r2SCAN+rVV10 run on Ba2Sb2Te (space group I4/mmm, tetragonal) finished: reflectance (450 nm) = 24 %, reflectance (550 nm) = 28 %, reflectance (633 nm) = 52 %, reflectance (650 nm) = 56 %
r2SCAN run on Sr2AuZn3 (space group Fmmm) finished: reflectance (450 nm) = 63 %, reflectance (550 nm) = 63 %, reflectance (633 nm) = 64 %, reflectance (650 nm) = 67 %
r2SCAN run on Sr2ZrPd3As4 (space group P-4m2) finished: reflectance (450 nm) = 35 %, reflectance (550 nm) = 40 %, reflectance (633 nm) = 41 %, reflectance (650 nm) = 41 %
r2SCAN run on HfZrFeRh (space group F-43m, cubic) finished: reflectance (450 nm) = 50 %, reflectance (550 nm) = 52 %, reflectance (633 nm) = 49 %, reflectance (650 nm) = 49 %
r2SCAN run on Y4Pd15In (space group P4/mmm, tetragonal) finished: reflectance (450 nm) = 57 %, reflectance (550 nm) = 52 %, reflectance (633 nm) = 48 %, reflectance (650 nm) = 47 %
r2SCAN run on SrHgAl (space group Imm2, orthorhombic) finished: reflectance (450 nm) = 51 %, reflectance (550 nm) = 57 %, reflectance (633 nm) = 58 %, reflectance (650 nm) = 56 %
r2SCAN run on Ba2Pt6SnSb (space group C2/m, monoclinic) finished: reflectance (450 nm) = 53 %, reflectance (550 nm) = 54 %, reflectance (633 nm) = 54 %, reflectance (650 nm) = 54 %
r2SCAN run on Ca2MgZn3Ga4 (space group P-4m2) finished: reflectance (450 nm) = 58 %, reflectance (550 nm) = 58 %, reflectance (633 nm) = 60 %, reflectance (650 nm) = 61 %